Calculated properties

[DFT (r2SCAN)] ordered inverse spinel dizinc titanate, Zn 2p core level, reference: zinc, in space group 194: core-electron binding energy (CEBE) measured from the VB top = 1019.54 eV, binding energy shift ΔEB = -2.26 eV, initial-state core-level shift = -4.22 eV, final-state contribution to the core-level shift = 1.96 eV
[r²SCAN+DMFT at 600 K with a fixed double counting] Mn3Fe3Ga2 (Pmmm): relative change in resistivity for a tenfold reduction in the assumed scattering rate = 3 %, paramagnetic PF (DMFT, 600 K) = 0.0 μW/(cm K²), electron thermal conductivity at 600 K from dynamical mean-field theory = 10.1 W m-1 K-1
[HSE06+D3(BJ)] MgSnS3 (R-3): softest optical mode frequency at q = 0 (negative if unstable) = 87.95 cm⁻¹
[DFT (r2SCAN)] Gd6Co2Ga (Immm): d ln M/d ln V = 0.27, bulk modulus (K) = 49.1 GPa
[DFT (r2SCAN)] Y3ZnGa (Cmcm): net magnetic moment μ = 0.00 μB/atom
[DFT (r2SCAN)] calcite-type indium(III) borate: occupation n_2p per O atom = 4.9, centroid of the occupied O 2p PDOS (E_VBM = 0) = -2.78 eV
[PET-OMat-S (machine-learned potential)] In2Ga2PAs3 (R3m): formation energy from the elements = -0.25 eV atom⁻¹
[r²SCAN+rVV10 and HSE06] MgMnSe2 (P-4m2): second-order elastic constant C11 = 77.9 GPa, second-order elastic constant C12 = 33.1 GPa, second-order elastic constant C13 = 46.7 GPa, second-order elastic constant C33 = 65.0 GPa, second-order elastic constant C44 = 22.5 GPa, second-order elastic constant C66 = 9.3 GPa
[r²SCAN+rVV10] InSnBi (R3m): V/N = 30.8 A^3/atom
[DFT (r2SCAN)] SrAg2GeSe2S2 (C2): second-order elastic constant C46 = 0.5 GPa
[r²SCAN+rVV10 with HSE06 band edges] I-42m Cu2CdSnTe4(101) on I-42m Zr3GeO8(101): valence-band edge of Cu2CdSnTe4 above that of Zr3GeO8 = 3.59 eV, conduction-band edge of Cu2CdSnTe4 above that of Zr3GeO8 = -1.62 eV
[r²SCAN+U] K3ZnFe2F9 (C2): energy above the convex hull = 2 meV per atom, crystallographic density Dx = 3.75 g/cm3
[r²SCAN+rVV10] amorphous P15Ge5Te45Se35 (remark: a learned potential made the glass): phonon heat capacity Cv(500 K) in the harmonic approximation = 0.262 kJ/(kg K), phonon heat capacity Cv(600 K) in the harmonic approximation = 0.263 kJ/(kg K)
[DFT (r2SCAN)] TaV2Al (P4/mmm): Ta 5d PDOS at EF (states/eV/Ta atom) = 0.37, V 3d PDOS at EF (states/eV/V atom) = 0.22, Al 3p PDOS at EF (states/eV/Al atom) = 0.020
[HSE12s] CdPb4Se5 (I4/mmm): V/N = 28.3 A^3/atom
[DFT (r2SCAN)] LiCuO (I4/mmm), at 300 K: frequency at 50% cumulative lattice thermal conductivity for 100 nm grains = 75 cm⁻¹, frequency at 90% cumulative lattice thermal conductivity for 100 nm grains = 249 cm⁻¹
[DFT (PBEsol)] In2Cu3SnSb3 (Cm), +3% uniaxial strain along [010] (remark: doubtful): density of states within about 0.2 eV of the Fermi energy = 0.441 states/eV per atom, strain energy per atom = 1.516 meV per atom
[DFT (r2SCAN)] YPt8P2 (C2/m): Fermi-level DOS including spin-orbit effects = 0.42 per eV per atom, cohesive energy including spin-orbit coupling = 5.40 eV atom⁻¹
[DFT (r2SCAN)] Zr2Rh5InB2 (P4/mbm): EFG tensor eigenvalue Vzz for Zr = -2.94 ×10²¹ V/m², zirconium electric field gradient (EFG) asymmetry parameter = 0.42, abs(CQ) for Zr = 12.5 MHz, highest pure quadrupole resonance frequency of zirconium = 3.64 MHz, EFG tensor eigenvalue Vzz for In = 4.90 ×10²¹ V/m², indium electric field gradient (EFG) asymmetry parameter = 0.00
[r²SCAN+U+rVV10] KAlVBr6 (P-31c): electron density-of-states effective mass = 0.66 mₑ, NC (300 K) = 1.3e+19 per cm³, energy distance to the next-lowest conduction band with the same spin orientation = 0.09 eV, effective hole mass = 15 mₑ, DOS effective mass m*_DOS (holes) = 12 mₑ, effective density of states for holes at T = 300 K = 1e+21 per cm³
[MACE-MPA-0+D3(BJ) (machine-learned potential)] Bi4As2Se3 (P-3m1): V/N = 27.7 A^3/atom
[hybrid DFT (HSE06)] La2ZnCrO6 (P-1): computed E_gap = 2.51 eV
[r²SCAN+rVV10] Rb2TbTmTe4 (P2/m) (remark: 4f levels left out): energy above the convex hull = 0.0 meV per atom, crystallographic density Dx = 5.77 g/cm3
[DFT (r2SCAN)] TiVW6 (P4/mmm): Fermi-level DOS including spin-orbit effects = 0.52 per eV per atom, cohesive energy including spin-orbit coupling = 6.92 eV atom⁻¹